Computed values

## Ti$_{3}$Ni$_{2}$Ga$_{4}$ [C2/m, monoclinic]
r2SCAN meta-GGA results
unit cell volume (Z = 2): 257.6 Å³
volume per atom: 14.31 Å³

## Pr(OH)3 [P63/m]
r2SCAN meta-GGA results
volume of the conventional unit cell (Z = 2): 137.3 Å³

## Sc2Si3 [Fdd2]
PET-OMAD-S (machine-learned potential) results
unit-cell volume (Z = 8): 647.0 Å³
volume per atom: 16.17 Å³

## behierite (BTaO$_{4}$)
r2SCAN meta-GGA results
cell volume V: 212.3 Å³
number of formula units Z: 4
volume per atom: 8.845 Å³

## Rb$_{2}$LaBiSe$_{4}$ [P2/m, monoclinic]
r²SCAN+rVV10 results
cell volume V (8 atoms): 261.0 Å³

## MgPd$_{2}$Au [I4/mmm, tetragonal]
r2SCAN meta-GGA results
unit cell volume (Z = 4): 253.1 Å³
volume per atom: 15.82 Å³

## δ-WN [P-6m2]
r2SCAN meta-GGA results
unit cell volume (Z = 1): 20.36 Å³

## LaBr$_{3}$ [R$\bar{3}$, rhombohedral]
DFT-LDA results
unit-cell volume (hexagonal axes): 902.0 Å³
number of formula units Z: 6

## AgTaF$_{6}$ [P4$_{2}$/mcm, tetragonal]
SG4 results
unit cell volume (Z = 2): 241.9 Å³

## rock-salt PbSe
DFT (PBEsol) results
volume of the conventional unit cell (8 atoms): 226.6 Å³

## V$_{2}$CrN$_{3}$ [Immm, orthorhombic]
SevenNet-l3i5 (machine-learned potential) results
unit cell volume: 105.0 Å³
number of atoms in the cell: 12

## CsCuCdCl6 [P312]
r²SCAN+rVV10 results
unit-cell volume (Z = 1): 277.2 Å³
volume per atom: 30.80 Å³

## CrUBr$_{6}$ [C2/m, monoclinic]
r²SCAN+U+rVV10 results
volume of the unit cell (16 atoms): 504.6 Å³

## MgIr$_{2}$Sn$_{2}$ [Pmmn, orthorhombic]
r2SCAN meta-GGA results
conventional cell volume (10 atoms): 187.7 Å³
volume per atom: 18.77 Å³

## ordered Y$_{3}$Al$_{0.5}$Ga$_{0.5}$N [Fm$\bar{3}$m, cubic]
r2SCAN meta-GGA results
cell volume V: 859.0 Å³
number of atoms in the cell: 40

## Au5In2Sb2 [P-3m1]
r2SCAN meta-GGA results
conventional cell volume (Z = 1): 203.9 Å³

## SnHf$_{5}$N$_{8}$ [F$\bar{4}$3m, cubic]
PET-OMat-S (machine-learned potential) results
unit-cell volume: 748.2 Å³
number of formula units Z: 4

## PtPdSi$_{2}$ [Pmc2$_{1}$, orthorhombic]
rev-vdW-DF2 results
conventional cell volume: 121.8 Å³
number of atoms in the cell: 8

## MnGa$_{2}$Al$_{6}$ [P$\bar{6}$2m, hexagonal]
MACE-MPA-0 (machine-learned potential) results
cell volume V (Z = 1): 138.6 Å³

## BeAlB [F$\bar{4}$3m, cubic]
AM05 results
unit cell volume (Z = 4): 120.8 Å³

## Ti$_{2}$Si [P6$_{3}$/mmc, hexagonal]
MACE-MPA-0 (machine-learned potential) results
unit cell volume: 91.47 Å³
number of atoms in the cell: 6
volume per atom: 15.24 Å³

## Cd$_{4}$SnTe$_{5}$ [I4/mmm, tetragonal]
HISS results
unit-cell volume: 569.7 Å³
number of formula units Z: 2

## HfSeTe [P3m1]
DFT-LDA results
volume of the conventional unit cell (3 atoms): 76.04 Å³
volume per atom: 25.35 Å³

## ThMn$_{2}$Ge$_{2}$ [I4/mmm, tetragonal]
r2SCAN meta-GGA results
cell volume V: 188.6 Å³
number of formula units Z: 2
volume per atom: 18.86 Å³

## Cu$_{6}$Si [R$\bar{3}$m, rhombohedral]
r2SCAN meta-GGA results
unit cell volume (hexagonal axes): 243.1 Å³
number of formula units Z: 3
volume per atom: 11.57 Å³

## Al$_{2}$Pb [I4/mmm, tetragonal]
DFT (PBE) results
unit cell volume (6 atoms): 135.6 Å³
volume per atom: 22.61 Å³

## Ta3W5 [R32]
DFT (PBEsol) results
cell volume V (hexagonal axes, Z = 3): 399.5 Å³
volume per atom: 16.65 Å³

## Hf$_{4}$N$_{3}$ [R3m, rhombohedral]
DFT (PBEsol) results
cell volume V (hexagonal axes): 272.8 Å³
number of formula units Z: 3
volume per atom: 12.99 Å³

## Mn$_{2}$FeAl$_{3}$ [P4/mmm, tetragonal]
SevenNet-0 (machine-learned potential) results
unit cell volume (Z = 1): 73.76 Å³

## CH$_{3}$Cl [Cmc2$_{1}$, orthorhombic]
rVV10 results
volume of the conventional unit cell: 225.8 Å³
number of atoms in the cell: 20
volume per atom: 11.29 Å³

## Ga$_{3}$PAsSb [Imm2, orthorhombic]
PET-MAD-S 1.6 (machine-learned potential) results
conventional cell volume: 285.7 Å³
number of formula units Z: 2
volume per atom: 23.81 Å³

## AcTlSe$_{2}$ [R$\bar{3}$m, rhombohedral]
HSE06 hybrid DFT results
cell volume V (hexagonal axes, 12 atoms): 416.0 Å³
volume per atom: 34.67 Å³